DFT results

Crystal; Symmetry; Theory; Remark; Result
Rb2PbCd2S4; C2/m; PET-MAD-S 1.6 (machine-learned potential); -; "volume of the unit cell 516.7 Å³; number of atoms in the cell 18; volume per atom 28.70 Å³"
Bi1 Cs1 Na2; R3m, no. 160; DFT-PBEsol; -; "cell volume (hexagonal axes) 523.7 Å³; number of formula units Z 3"
Ga2Al2N3P; Cm; MACE-MPA-0 (machine-learned potential); -; "cell volume V (Z = 2) 215.4 Å³; volume per atom 13.46 Å³"
Pt2 Ru1 Y5; Pbam, no. 55; DFT-r2SCAN; -; unit cell volume (Z = 2) 390.4 Å³
Cr1 Mo1 Zr1; Imma, no. 74; DFT-r2SCAN; -; "unit-cell volume (Z = 4) 206.2 Å³; volume per atom 17.18 Å³"
Co3 Cr1 Hf2; R-3m, no. 166; DFT-r2SCAN; -; "cell volume (hexagonal axes, 18 atoms) 255.1 Å³; volume per atom 14.17 Å³"
Ge1 Pb3 Se4; Pm-3m, no. 221; PET-MAD-S 1.6 (machine-learned potential); -; "unit-cell volume 224.5 Å³; number of atoms in the cell 8; volume per atom 28.07 Å³"
Be1 Co1 La1; P4/nmm, no. 129; DFT-r2SCAN; -; "cell volume V 107.6 Å³; number of formula units Z 2"
Ti2CuAl; Pmmm; PET-OMAD-S (machine-learned potential); -; unit cell volume (4 atoms) 58.74 Å³
Ho1 K1 O6 Ti2; C2/m, no. 12; DFT-r2SCAN; -; volume of the unit cell (Z = 4) 456.8 Å³
Hf1 Pd5 Si1; P4/mmm, no. 123; DFT-r2SCAN; -; unit cell volume (Z = 1) 108.8 Å³
CrB-type CaSi; -; DFT-PBEsol; -; "volume of the conventional unit cell (8 atoms) 184.4 Å³; volume per atom 23.04 Å³"
2H-SiGe; -; DFT-r2SCAN; -; "volume of the conventional unit cell 85.16 Å³; number of formula units Z 2"
Ge1 Ir1; Pnma, no. 62; WC; -; "unit cell volume (Z = 4) 124.4 Å³; volume per atom 15.54 Å³"
EuAtBr; Pnma; r²SCAN+rVV10; -; "volume of the unit cell (12 atoms) 400.7 Å³; volume per atom 33.39 Å³"
Ag1 In3 Ni1; P3m1, no. 156; DFT (LDA); -; volume of the unit cell (5 atoms) 93.31 Å³
Ba2 O6 Sr1 Te1; R-3, no. 148; r²SCANh; -; unit cell volume (hexagonal axes, Z = 3) 473.7 Å³
Fe1 Tc1 Th2; Amm2, no. 38; DFT-r2SCAN; -; "volume of the unit cell 184.6 Å³; number of formula units Z 2"
Ge2 Ir1 Sc1; Immm, no. 71; DFT-r2SCAN; -; volume of the unit cell (32 atoms) 566.1 Å³
Sn2 Te1; P6_3/mmc, no. 194; TM; doubtful: it relaxed to a cell whose proportions differ from the given one's by over 8%; "volume of the conventional unit cell 170.1 Å³; number of formula units Z 2"
Bi1 K1 Li1 Rb1; P2_1/m, no. 11; DFT-PBEsol; -; "conventional cell volume 305.2 Å³; number of formula units Z 2"
MoTa2W3; P2/m; DFT-r2SCAN; -; "unit cell volume 98.53 Å³; number of formula units Z 1"
L21 Ni2MnGa; -; PET-OMat-S (machine-learned potential); -; "volume of the conventional unit cell 193.9 Å³; number of atoms in the cell 16"
Lu6 Si1 Zn5; Cmmm, no. 65; MACE-MPA-0 (machine-learned potential); -; volume of the conventional unit cell (24 atoms) 501.7 Å³